1. Co74B26 amorphous alloy: DFT (r2SCAN) (remark: a learned potential made the glass) vibrational entropy at 300 K 2.86 k_B per atom, zero-point energy 52.6 meV/atom